formula; space group; method; remark; magnetic moment [μB/formula unit]
SrSe7O15; Pm; r²SCAN+rVV10; -; 0.00
As2 Bi1 Mn4; R-3m, #166; r²SCAN; -; 0.00
Ni4 Pd1; C2/m, #12; r²SCAN; another spin order may be lower; 3.29
Ba24 Mg1 O36 Sr11; Pm, #6; r²SCAN0; -; 0.00
La1 Mn2 Si2; I4/mmm, #139; HSE; other calculations of this phase find no net moment; 8.19
KMnS2; Pnma; r²SCANh; -; 0.00
Pt1 Sb2 Zr6; P-62m, #189; r²SCAN; -; 0.00
double perovskite Sr2MgWO6; I4/m, #87; r²SCAN; -; 0.00
H3 Pu1; I4/mmm, #139; r²SCAN; -; 0.00
Al1 Mn1; P4/mmm, #123; WC; not the ground state; 0.00
Na2ZnSi2O6; C2/c; r²SCAN; -; 0.00
Ag1 In1 Mn1 Te3; P1, #1; r²SCANh; -; 0.00